1. Ca2 S1 Se1 (P4/mmm): PBE unit cell volume 99.93 Å³, number of formula units Z 1
2. Ba2 F2 Fe2 O1 S2 (I4/mmm): PET-OMat-S (machine-learned potential) unit cell volume 342.2 Å³, number of formula units Z 2
3. TiNiCu (I4mm): r2SCAN unit cell volume (Z = 2) 75.72 Å³, volume per atom 12.62 Å³
4. Ga2SeTe2 (Cc): PET-MAD-S 1.6 (machine-learned potential) unit cell volume 601.9 Å³, number of atoms in the cell 20
5. Pt1 Sr2 (Pnma): LDA unit cell volume (Z = 4) 388.6 Å³, volume per atom 32.38 Å³
6. MgZnO2 (P4/mmm): PET-OMAD-S (machine-learned potential) unit cell volume (4 atoms) 38.20 Å³
7. Ir2 Nd1 (Fd3̄m): MACE-MPA-0 (a learned potential that was trained on PBE), at its own relaxed structure and not DFT's unit cell volume (24 atoms) 456.5 Å³
8. Be1 Co2 Si1 (Fm3̄m): PBEsol unit cell volume 149.3 Å³, number of atoms in the cell 16
9. La1 N1 O2 Zr1 (I2₁2₁2₁): r2SCAN unit cell volume 283.4 Å³, number of atoms in the cell 20
10. Se1 Te1 Zn2 (P3m1): SevenNet-0 (machine-learned potential) unit cell volume 106.4 Å³, number of formula units Z 1, volume per atom 26.60 Å³
11. rock-salt GaP (Fm3̄m): RPBE unit cell volume (Z = 4) 141.6 Å³
12. Br3 Cl3 K1 V2 (Cm): r2SCAN unit cell volume (18 atoms) 517.2 Å³
13. Bi1 Cl1 Te1 (P6₃mc): PBE+D3(BJ) unit cell volume 194.4 Å³, number of formula units Z 2, volume per atom 32.39 Å³
14. C4 Ca3 Co1 (C2/m): r2SCAN unit cell volume (Z = 2) 242.4 Å³, volume per atom 15.15 Å³
15. As1 Ca2 Co1 O6 (C2/m): PBE+U unit cell volume 220.0 Å³, number of atoms in the cell 20, volume per atom 11.00 Å³
16. Sc6Zn6Sn2Si (C2/m): SCAN unit cell volume (Z = 2) 548.5 Å³
17. Sc3Ru2In3 (P-62m): r²SCAN+D3(BJ)+SOC unit cell volume (Z = 1) 154.7 Å³
18. Ge5 Sn3 (P3m1): GFN1-xTB (tight binding) unit cell volume (16 atoms) 436.3 Å³
19. C4H12I4N2 (P-1): rVV10 unit cell volume 316.0 Å³, number of formula units Z 1
20. Cs3 F5 Li1 Na1 (Cm): r²SCAN0 unit cell volume 397.2 Å³, number of formula units Z 2
21. Cu1 Li1 Te3 Zr1 (C2/m): B3LYP unit cell volume (Z = 4) 686.6 Å³
22. Sn3S4Se2 (Cm): PET-OMat-S+D3(BJ) (machine-learned potential) unit cell volume 428.2 Å³, number of atoms in the cell 18, volume per atom 23.79 Å³
23. Al2 As2 Ga1 In1 Sb2 (Pm): r2SCAN unit cell volume 219.7 Å³, number of formula units Z 1
24. La1 O6 Sc3 (R3̄): LDA unit cell volume (hexagonal axes, Z = 3) 400.9 Å³
25. Cu1 S4 Sc5 (C2/m): r2SCAN unit cell volume (Z = 2) 357.8 Å³
26. Cl1 F3 O2 P2 (P2₁): r²SCAN+rVV10 unit cell volume 269.4 Å³, number of atoms in the cell 16
27. Ir1 Nb1 Ta2 (P4₂/mmc): PBEsol unit cell volume (Z = 2) 133.7 Å³, volume per atom 16.71 Å³
28. Al1 Ni1 Y1 (P6̄2m): PBEsol unit cell volume (9 atoms) 158.6 Å³
29. Li1 Mg3 O16 P1 Ti7 (P1): r²SCAN+U unit cell volume 303.8 Å³, number of formula units Z 1
30. Ba1 F4 Ge1 (P4/nmm): rev-vdW-DF2 unit cell volume 192.2 Å³, number of atoms in the cell 12
31. Ag3 Nb1 Te4 (P4̄3m): r²SCAN+rVV10 unit cell volume 254.4 Å³, number of formula units Z 1
32. Nb1 S2 Te2 W1 (Cm): rev-vdW-DF2 unit cell volume 261.7 Å³, number of atoms in the cell 12